compound	symmetry	functional	unit cell volume [Å³]	number of atoms in the cell
hexagonal Ti<sub>4</sub>AlSiN<sub>2</sub>	P-6m2, hexagonal	r2SCAN+D3(BJ)	99.57	8